DFT results

r²SCAN run on YCoP [#109] finished: width of the hyperbolic frequency range = 0.00 eV, average imaginary part of the interband relative permittivity (800–2500 nm) = 32
r²SCAN run on ZnNb2Se4 [C2/m] finished: 400–700 nm absorption cross section per volume of a sphere in water in the small-particle limit = 6.5 μm²/μm³, 700–1350 nm absorption cross section per volume of a sphere in water in the small-particle limit = 4.4 μm²/μm³
r²SCAN + SOC run on Cs2RbRh3F12 [#166] finished: spin-orbit-induced spin splitting in the valence band = 0.00 meV, valence-band spin-splitting coefficient α = 0.00 eV Å, spin-orbit-induced spin splitting in the conduction band = 0.00 meV, conduction-band spin-splitting coefficient α = 0.00 eV Å
r²SCAN run on Na2Er2O(BO3)2 [#14] finished: effective mass of holes in the c direction = 3.9 m_e, hole effective mass along b = 8.1 m_e, hole effective mass perpendicular to the bc plane = 15 m_e
r²SCAN run on Ca5Au2Ga [#140] finished: E_form = -0.6 eV per atom
WC run on LaRu2Ga2B [P4/mmm] (remark: doubtful: it includes the strain energy of another functional's geometry) finished: E_form = -0.6 eV per atom
GGA-PBEsol run on Sr8PtAu [#12] finished: E_form = -0.3 eV per atom
HSE run on Cd2AsI [#122], under an applied pressure of 1 GPa finished: cell parameter a = 6.434 angstrom, c-axis lattice parameter = 12.90 angstrom, density = 5.306 g/cm³, average distance from each atom to its closest neighbor = 2.683 angstrom, shortest center-to-vertex distance in the I coordination polyhedron = 3.076 angstrom, distance from iodine to the furthest atom in its first coordination sphere = 3.076 angstrom
r²SCAN+rVV10 run on C6H7O2P [#33] finished: elastic modulus c44 = 6.6 GPa, elastic modulus c55 = 5.9 GPa, elastic modulus c66 = 8.4 GPa
r²SCAN run on La3Zn2In [#123] finished: magnetic moment = 0.0 μB per atom
a dielectric-dependent hybrid + SOC run on LaScO3/SrZrO3 on LaScO3(001) finished: hole barrier from LaScO3 into SrZrO3 = 0.536 eV, theoretical bandgap of LaScO3 = 6.17 eV, theoretical bandgap of SrZrO3 = 5.90 eV
r²SCAN run on TiRu3O8 [#71] finished: thermal pressure coefficient along the a axis at 300 K = 4.2 MPa/K, temperature derivative of thermal pressure in the b direction at 300 K = 3.5 MPa/K, ∂P_c/∂T at constant strain at 300 K = 3.0 MPa/K